{"compound": "Hf6Ta", "space_group": "I4/mmm, #139", "method": "HSE06", "unit-cell volume [Å³]": 311.6, "number of atoms in the cell": 14}
{"compound": "MgCd2ZnO4", "space_group": "Pm", "method": "PBEsol", "unit-cell volume (8 atoms) [Å³]": 110.2}
{"compound": "zirconium dialuminide", "space_group": "P6/mmm, #191", "method": "SCAN", "unit-cell volume [Å³]": 53.75, "number of atoms in the cell": 3, "volume per atom [Å³]": 17.92}
{"compound": "CrKLaO6Os", "space_group": "F-43m, #216", "method": "r2SCAN", "unit-cell volume [Å³]": 480.8, "number of formula units Z": 4, "volume per atom [Å³]": 12.02}
{"compound": "FeH2InO4", "space_group": "Pm, #6", "method": "PBE", "remark": "not the ground state", "unit-cell volume (8 atoms) [Å³]": 76.69}
{"compound": "BST50", "space_group": "Fm-3m, #225", "method": "PBEsol", "unit-cell volume (40 atoms) [Å³]": 487.7}
{"compound": "LuMo2O8Rb", "space_group": "P-3m1, #164", "method": "r2SCAN", "unit-cell volume (Z = 1) [Å³]": 234.0}
{"compound": "Ti2WCu6", "space_group": "P6/mmm", "method": "MS2", "unit-cell volume [Å³]": 114.9, "number of formula units Z": 1}
{"compound": "BiTa3S6", "space_group": "R-3c", "method": "HSE06", "unit-cell volume (hexagonal axes, Z = 6) [Å³]": 1229}
{"compound": "CoMn2Pd", "space_group": "R-3m, #166", "method": "BEEF-vdW", "unit-cell volume (hexagonal axes) [Å³]": 169.6, "number of formula units Z": 3}
{"compound": "Ir2MoTa", "space_group": "I-4m2, #119", "method": "MACE-MPA-0 (machine-learned potential)", "unit-cell volume (8 atoms) [Å³]": 124.8, "volume per atom [Å³]": 15.59}
{"compound": "rock-salt zirconium carbide", "space_group": "Fm-3m, #225", "method": "SCAN", "unit-cell volume [Å³]": 104.2, "number of formula units Z": 4, "volume per atom [Å³]": 13.03}